First-principles data

compound, space group, theory, mean atomic volume [Å³ per atom]
Ag3In5, Cm, PBEsol, 22